## Ca1 Nb1 O2 (space group R-3m)
PET-OMat-S (machine-learned potential) results
unit cell volume (hexagonal axes, Z = 3): 144.4 Å³

## Co1 Cs1 Np1 Se3 (space group Cmcm)
r2SCAN+rVV10 results
unit cell volume (24 atoms): 698.2 Å³